First-principles data

When the (10-1) surface of monoclinic Mg3VO4 (space group P2/c) (terminated by Mg3VO4 over Mg3VO4, from the bulk band edges) is calculated with r²SCAN+U, the surface ionization potential is 2.5 eV.

We ran r²SCAN on the (100) surface of BeGa2SiN4 (space group Pna21) and found that its surface ionization potential is 5.8 eV.

When the (130) surface of orthorhombic BaAgScSe2S (space group Cmcm) (terminated by Ag over BaS, from the bulk band edges) is calculated with HSE, the surface ionization potential is 4.6 eV.

We ran HSEsol on an isolated sheet of orthorhombic indium(III) sulfide (space group Cmc21) (2-layer-thick film) and found that its surface ionization potential is 7.3 eV.

When the (010) surface of Ba3Zn2P4 (space group C2/m) (4.3 Å film) is calculated with r²SCAN+D3(BJ)-ATM, the surface ionization potential is 2.4 eV.

When the (110) surface of HfSnO4 (space group Cmmm) (ending in O over Hf, from the bulk band edges) is calculated with r²SCAN, the surface ionization potential is 8.1 eV.

We ran r²SCAN+U on the (110) surface of orthorhombic Y3MoO7 (space group C2221) (terminated by half a layer of O over 3 O, Y2Mo2, 3 O, 2 O and 2 O, from the bulk band edges) and found that its surface ionization potential is 5.4 eV.

We ran r²SCAN on the (0001) surface of trigonal Ba7I2F12 (space group P-3m1) and found that its surface ionization potential is 7.2 eV.